r²SCAN+U gives Ni₃UO₆ [R3, no. 146] a net magnetic moment of 2.0 μB per formula unit.
DFT-PBEsol gives Co₃Al [Fm-3m, no. 225] a net magnetic moment of 3.92 μB per formula unit.
DFT-r2SCAN predicts that Nb₆Mn₆Ge₃SiBAs [P3, no. 143] has a net magnetic moment of 0.00 μB per formula unit.
DFT-PBEsol predicts that Ca2TiVO6 [P4/mmm] (remark: another spin order may be lower) has a net magnetic moment of 0.54 μB per formula unit.
r²SCAN+rVV10 gives Co₂Sb₂Se₅ [Pmn2₁, no. 31] (remark: the magnetic order is undecided) a net magnetic moment of 0.93 μB per formula unit.
DFT-r2SCAN predicts that CaLu₃BiSi₃O₁₃ [P-3, no. 147] has a net magnetic moment of 0.00 μB per formula unit.
r²SCAN+U gives RhO(OH) [Pmn2₁, no. 31] a net magnetic moment of 0.00 μB per formula unit.
r²SCAN+rVV10 predicts that La₂MgBe₂O₆ [R-3m, no. 166] has a net magnetic moment of 0.00 μB per formula unit.
r²SCAN+rVV10 gives ScCoNi₃As₄ [Pm, no. 6] (remark: the magnetic order is undecided) a net magnetic moment of 0.34 μB per formula unit.
r²SCAN+rVV10 predicts that VCoGa₂ [Fm-3m, no. 225] has a net magnetic moment of 2.77 μB per formula unit.
DFT-PBEsol gives Pt₅Cu₂Ni [R-3m, no. 166] (remark: another spin order may be lower) a net magnetic moment of 0.84 μB per formula unit.
DFT-r2SCAN predicts that Sc₂TeO₆ [P4₂/mnm, no. 136] has a net magnetic moment of 0.00 μB per formula unit.
DFT-r2SCAN gives Mn₃Co₂PtIr₂ [Fmm2, no. 42] (remark: not the ground state) a net magnetic moment of 0.00 μB per formula unit.
DFT-r2SCAN gives thortveitite-type Ca2As2O7 [C2/m] a net magnetic moment of 0.00 μB per formula unit.
DFT-r2SCAN predicts that Ca₂TiNi₃As₄ [P-4m2, no. 115] has a net magnetic moment of 0.33 μB per formula unit.
DFT-r2SCAN predicts that CsBiF₆ [R-3, no. 148] has a net magnetic moment of 0.00 μB per formula unit.
HSE06+D3 predicts that gamma-CuI [F-43m] has a net magnetic moment of 0.00 μB per formula unit.
DFT-PBEsol gives Hg₂CdSe₂ [R-3m, no. 166] a net magnetic moment of 0.00 μB per formula unit.
GAM gives Fe3CoPtNi [Amm2] (remark: another spin order may be lower) a net magnetic moment of 11.34 μB per formula unit.
DFT-r2SCAN predicts that Y₂Mg [P4/mmm, no. 123] has a net magnetic moment of 0.23 μB per formula unit.
DFT-PBE gives YHg₂ [P6/mmm, no. 191] a net magnetic moment of 0.00 μB per formula unit.
DFT-r2SCAN gives Tb₄Sb₃ [I-43d, no. 220] (remark: 4f moments left out) a net magnetic moment of 0.00 μB per formula unit.
DFT-HSE06 predicts that YFeIn [C2/m, no. 12] (remark: doubtful: it relaxed to a cell whose proportions differ from the given one's by over 8%; other calculations of this phase find no net moment) has a net magnetic moment of 2.69 μB per formula unit.
vdW-DF2 predicts that Cs₂NaFeBr₆ [Fm-3m, no. 225] (remark: not the ground state) has a net magnetic moment of 5.0 μB per formula unit.
r²SCAN+rVV10 gives NiSn2Te3 [P3] (remark: the magnetic order is undecided) a net magnetic moment of 0.16 μB per formula unit.
DFT-r2SCAN gives EuNi₂Ga₃ [Cmcm, no. 63] a net magnetic moment of 0.00 μB per formula unit.
DFT-r2SCAN predicts that Chevrel phase InMo₆Se₈ has a net magnetic moment of 0.00 μB per formula unit.
DFT-r2SCAN predicts that ScCo4Au [F-43m] has a net magnetic moment of 6.26 μB per formula unit.
r²SCAN+rVV10 gives HoSnBi [Cmcm, no. 63] (remark: 4f moments left out) a net magnetic moment of 0.00 μB per formula unit.
DFT-r2SCAN gives Y₃MoN₅ [Pbcm, no. 57] a net magnetic moment of 0.00 μB per formula unit.
r²SCAN+rVV10 gives K₂Se₂ [Cmce, no. 64] a net magnetic moment of 0.00 μB per formula unit.
DFT-r2SCAN predicts that HfCoGe2 [Pbam] has a net magnetic moment of 0.00 μB per formula unit.